Simulation summary

Sr6TeSe2S3 (C2/m), at 600 K | r²SCAN+rVV10 | frequency below which heat is carried (50%): 47 cm-1 | frequency below which heat is carried (90%): 99 cm-1
hexagonal Hf₃V₂Ge₃ (No. 193) | DFT-r2SCAN | calculated band gap: 0.00 eV